Simulation summary

wurtzite GaN (P63mc), +1.5% biaxial strain in the (0001) plane by PBEsol -> softest optical mode frequency at q = 0 (negative if unstable) 137.7 cm⁻¹, average lattice thermal conductivity at 300 K 190.3 W/mK, basal-plane (⊥ c) lattice thermal conductivity at T = 300 K 189.0 W/mK, lattice thermal conductivity in the c direction at 300 K 192.8 W/mK, orientation-averaged phonon thermal conductivity at 300 K for isotopically pure material 257.2 W/mK [experiment: GaN (P63mc): thermal conductivity = 2 W/(cm K) (single crystal, 1e+18 carriers per cm³, in the basal plane, 298 K, n-type, laser flash), thermal conductivity = 2 W/(cm K), or 200 W/(m K) (single crystal, 1e+18 carriers per cm³, along c, 298 K, n-type, laser flash); unstrained GaN (P63mc): thermal conductivity = 220 W/(m K)]
tetragonal HfTiGe2 (hafnium titanium germanide) (P4/mmm) by r2SCAN -> softest optical mode frequency at q = 0 (negative if unstable) 91.95 cm⁻¹
trigonal Zr2As2S (P-3m1) by PET-MAD-S 1.6 (machine-learned potential) -> softest optical mode frequency at q = 0 (negative if unstable) 52.98 cm⁻¹
cubic Ti-W-Ru-Al compound TiWRuAl (F-43m) by PBEsol -> softest optical mode frequency at q = 0 (negative if unstable) 48.10 cm⁻¹
orthorhombic SnGeSi2O8 (Immm), at p = 6 GPa by PBEsol -> softest optical mode frequency at q = 0 (negative if unstable) 129.7 cm⁻¹, direction-averaged optical dielectric constant 3.919, static refractive index n(0) averaged over directions 1.980
AgCu2Sn (P-6m2) by PBEsol -> softest optical mode frequency at q = 0 (negative if unstable) 85.63 cm⁻¹
Zn2SSe (P-4m2) by PBEsol -> softest optical mode frequency at q = 0 (negative if unstable) 77.31 cm⁻¹, direction-averaged optical dielectric constant 6.755, static refractive index n(0) averaged over directions 2.599
KBrF4 (I4/mcm) by PET-OMAD-S (machine-learned potential) -> softest optical mode frequency at q = 0 (negative if unstable) 64.76 cm⁻¹